First-principles data

Task: estimate the r2SCAN meta-GGA result for Mo2NbTi6 (#164).
Answer: elastic constant C11 206 GPa, elastic constant C12 94.4 GPa, elastic constant C13 114 GPa, elastic constant C33 192 GPa, elastic constant C44 24.6 GPa and elastic constant C14 -4.8 GPa

Task: estimate the r2SCAN meta-GGA result for Bi2Ba2O5 (#14).
Answer: elastic constant C46 -8.5 GPa

Q: What does r2SCAN meta-GGA give for Ga2Nb2Zr (#127)?
A: The elastic constant C11 is 294 GPa, the elastic constant C12 is 73.3 GPa, the elastic constant C13 is 103 GPa, the elastic constant C33 is 248 GPa, the elastic constant C44 is 115 GPa and the elastic constant C66 is 93.0 GPa.

Q: What does r2SCAN+rVV10 give for C4H5DyN2O7S (P21/c)?
A: The elastic constant C44 is 14.3 GPa, the elastic constant C55 is 23.9 GPa, the elastic constant C66 is 7.9 GPa, the elastic constant C15 is 9.4 GPa, the elastic constant C25 is 1.8 GPa and the elastic constant C35 is 2.9 GPa.

Task: estimate the r2SCAN meta-GGA result for ZrTi2Pd4As4 (Pm).
Answer: elastic constant C46 -0.6 GPa

Q: What does r2SCAN meta-GGA give for Nb3C2 (#167)?
A: The elastic constant C11 is 440 GPa, the elastic constant C12 is 175 GPa, the elastic constant C13 is 181 GPa, the elastic constant C33 is 447 GPa, the elastic constant C44 is 131 GPa and the elastic constant C14 is -3.3 GPa.

Q: What does r2SCAN meta-GGA give for In4Au6Ba (#174)?
A: The elastic constant C11 is 92.4 GPa, the elastic constant C12 is 62.4 GPa, the elastic constant C13 is 68.2 GPa, the elastic constant C33 is 103 GPa and the elastic constant C44 is 23.6 GPa.

Task: estimate the r2SCAN meta-GGA result for Mo3U3Cs4O20 (#1).
Answer: elastic constant C11 46.7 GPa, elastic constant C12 14.2 GPa, elastic constant C13 16.1 GPa, elastic constant C22 68.3 GPa, elastic constant C23 28.6 GPa and elastic constant C33 73.4 GPa

Task: estimate the r2SCAN meta-GGA result for RhCrAs2 (#31).
Answer: elastic constant C44 88.4 GPa, elastic constant C55 60.5 GPa and elastic constant C66 81.0 GPa

Q: What does r2SCAN+rVV10 give for GaHf2Te4 (C2/m)?
A: The elastic constant C11 is 39.2 GPa, the elastic constant C12 is 17.2 GPa, the elastic constant C13 is 18.2 GPa, the elastic constant C22 is 78.2 GPa, the elastic constant C23 is 18.3 GPa and the elastic constant C33 is 69.9 GPa.

Task: estimate the r2SCAN+rVV10 result for Y6Te3SeS2 (#12).
Answer: elastic constant C46 27.8 GPa

Q: What does r2SCAN meta-GGA give for NbRuRhPd (Pmmm)?
A: The elastic constant C44 is 170 GPa, the elastic constant C55 is 179 GPa and the elastic constant C66 is 186 GPa.

Task: estimate the r2SCAN+rVV10 result for SnSr4S5 (#79).
Answer: elastic constant C11 113 GPa, elastic constant C12 27.9 GPa, elastic constant C13 16.9 GPa, elastic constant C33 117 GPa, elastic constant C44 21.2 GPa and elastic constant C66 33.8 GPa

Task: estimate the r2SCAN meta-GGA result for ZrCu2Te2S (#12).
Answer: elastic constant C11 96.9 GPa, elastic constant C12 33.0 GPa, elastic constant C13 31.4 GPa, elastic constant C22 109 GPa, elastic constant C23 30.9 GPa and elastic constant C33 61.2 GPa

Q: What does r2SCAN meta-GGA give for Ga3Ir4HfY2 (#115)?
A: The elastic constant C11 is 181 GPa, the elastic constant C12 is 111 GPa, the elastic constant C13 is 130 GPa, the elastic constant C33 is 231 GPa and the elastic constant C66 is 69.6 GPa.

Q: What does r2SCAN meta-GGA give for Sr2PbO4 (Pbam)?
A: The elastic constant C44 is 56.2 GPa, the elastic constant C55 is 40.3 GPa and the elastic constant C66 is 53.6 GPa.

Q: What does r2SCAN meta-GGA give for Sc6WO12 (R-3)?
A: The elastic constant C11 is 277 GPa, the elastic constant C12 is 138 GPa, the elastic constant C13 is 118 GPa, the elastic constant C33 is 326 GPa, the elastic constant C44 is 100 GPa and the elastic constant C14 is -19.6 GPa.

Task: estimate the r2SCAN+rVV10 result for CuLa3SiSe7 (#173).
Answer: elastic constant C11 103 GPa, elastic constant C12 34.8 GPa, elastic constant C13 41.3 GPa, elastic constant C33 94.0 GPa and elastic constant C44 31.2 GPa

Task: estimate the r2SCAN meta-GGA result for InPtRhMg (#216) (remark: elastically unstable).
Answer: elastic constant C11 96.3 GPa, elastic constant C12 186 GPa and elastic constant C44 89.7 GPa

Task: estimate the r2SCAN meta-GGA result for MgHfPt4Si2 (Amm2).
Answer: elastic constant C11 412 GPa, elastic constant C12 141 GPa, elastic constant C13 106 GPa, elastic constant C22 243 GPa, elastic constant C23 178 GPa and elastic constant C33 245 GPa

Q: What does r2SCAN meta-GGA give for InZnZrSc (#47)?
A: The elastic constant C44 is 40.2 GPa, the elastic constant C55 is 77.8 GPa and the elastic constant C66 is 82.4 GPa.

Task: estimate the r2SCAN meta-GGA result for AlGaZr (#62).
Answer: elastic constant C44 76.8 GPa, elastic constant C55 85.5 GPa and elastic constant C66 97.2 GPa

Task: estimate the r2SCAN meta-GGA result for Li6B4O9 (#14).
Answer: elastic constant C11 76.0 GPa, elastic constant C12 25.1 GPa, elastic constant C13 48.9 GPa, elastic constant C22 144 GPa, elastic constant C23 36.7 GPa and elastic constant C33 182 GPa

Q: What does r2SCAN meta-GGA give for InSr2SbO6 (#12)?
A: The elastic constant C44 is 45.7 GPa, the elastic constant C55 is 80.1 GPa, the elastic constant C66 is 42.8 GPa, the elastic constant C15 is -4.1 GPa, the elastic constant C25 is -5.6 GPa and the elastic constant C35 is -13.1 GPa.

Task: estimate the r2SCAN meta-GGA result for hexagonal Mn2P.
Answer: elastic constant C11 238 GPa, elastic constant C12 62.0 GPa, elastic constant C13 61.8 GPa, elastic constant C33 171 GPa and elastic constant C44 101 GPa

Task: estimate the r2SCAN meta-GGA result for RhCaBa2O6 (#225).
Answer: elastic constant C11 229 GPa, elastic constant C12 63.8 GPa and elastic constant C44 51.5 GPa

Task: estimate the r2SCAN meta-GGA result for CoCr3B3 (#63).
Answer: elastic constant C11 432 GPa, elastic constant C12 153 GPa, elastic constant C13 183 GPa, elastic constant C22 390 GPa, elastic constant C23 30.7 GPa and elastic constant C33 467 GPa

Q: What does r2SCAN+U give for Cr3Ti4P6O24 (#2)?
A: The elastic constant C45 is -4.5 GPa, the elastic constant C46 is -5.6 GPa and the elastic constant C56 is 3.2 GPa.

Q: What does r2SCAN meta-GGA give for RhSc2Si3 (#8)?
A: The elastic constant C44 is 71.7 GPa, the elastic constant C55 is 51.0 GPa, the elastic constant C66 is 68.4 GPa, the elastic constant C15 is -0.5 GPa, the elastic constant C25 is 11.1 GPa and the elastic constant C35 is 13.6 GPa.

Task: estimate the r2SCAN meta-GGA result for Zn2PdSr2 (#12).
Answer: elastic constant C11 46.4 GPa, elastic constant C12 26.8 GPa, elastic constant C13 22.3 GPa, elastic constant C22 55.7 GPa, elastic constant C23 39.2 GPa and elastic constant C33 66.0 GPa

Q: What does r2SCAN meta-GGA give for Hf5Ge4 (#62)?
A: The elastic constant C11 is 241 GPa, the elastic constant C12 is 73.6 GPa, the elastic constant C13 is 75.1 GPa, the elastic constant C22 is 276 GPa, the elastic constant C23 is 87.1 GPa and the elastic constant C33 is 252 GPa.

Task: estimate the r2SCAN meta-GGA result for Zn2PtGe (#194).
Answer: elastic constant C11 191 GPa, elastic constant C12 167 GPa, elastic constant C13 53.3 GPa, elastic constant C33 247 GPa and elastic constant C44 25.5 GPa